crystal  space group  theory  result
NaCl-type HgS  -  rVV10  cell volume (8 atoms) 176.7 Å³
cubic Si<sub>7</sub>C  P-43m  GFN1-xTB (tight binding)  volume of the conventional unit cell (8 atoms) 151.1 Å³
rhombohedral indium gallium arsenide (In<sub>2</sub>Ga<sub>3</sub>As<sub>5</sub>)  R3m  DFT-PBEsol  unit-cell volume (hexagonal axes) 747.3 Å³; number of formula units Z 3; volume per atom 24.91 Å³
TiRh2  Cmmm  DFT-r2SCAN  unit-cell volume (Z = 4) 170.7 Å³; volume per atom 14.23 Å³
orthorhombic InBNP  Amm2  rVV10  volume of the unit cell 433.7 Å³; number of atoms in the cell 24
tetragonal calcium mercury phosphide (Ca<sub>2</sub>HgP<sub>2</sub>)  I4/mmm  LAK  unit cell volume 278.8 Å³; number of formula units Z 2
triclinic Cu<sub>2</sub>CdGeSe<sub>2</sub>Te<sub>2</sub>  P1  DFT-PBEsol  conventional cell volume (8 atoms) 201.9 Å³
Sr4V3O10  I4/mmm  DFT-r2SCAN  conventional cell volume 410.0 Å³; number of atoms in the cell 34
stishovite (SiO<sub>2</sub>)  P4<sub>2</sub>/mnm  BKS (force field)  volume of the conventional unit cell (6 atoms) 45.75 Å³; volume per atom 7.625 Å³
ZrNb2O5  P-1  DFT-r2SCAN  volume of the conventional unit cell (Z = 4) 403.5 Å³
B2 ScCd  Pm-3m  SevenNet-l3i5 (machine-learned potential)  unit cell volume (2 atoms) 44.64 Å³
orthorhombic scandium indium aluminum nitride (Sc<sub>2</sub>In<sub>3</sub>AlN<sub>6</sub>)  Cmmm  DFT-HSE06  unit cell volume (24 atoms) 275.5 Å³